Computed values

[r2SCAN meta-GGA] BaSrPdO3 (Imm2): largest clamped film e31f = 0.51 C/m², largest harvesting figure = 1.5 GPa
[r2SCAN meta-GGA] CsCdPO4 (P21, monoclinic): largest clamped film e31f = 0.28 C/m², largest harvesting figure = 1.2 GPa
[r2SCAN meta-GGA] K3VO(CO3)(O2)2 (Cm): largest clamped film e31f = 0.30 C/m², largest harvesting figure = 1.5 GPa
[r2SCAN meta-GGA] Na2UTeO7 (Ama2): largest clamped film e31f = 0.19 C/m², largest harvesting figure = 0.32 GPa
[r²SCAN+rVV10 and r²SCAN] Ag2HgGeSe2S2 (C2): largest clamped film e31f = 0.73 C/m², largest harvesting figure = 4.0 GPa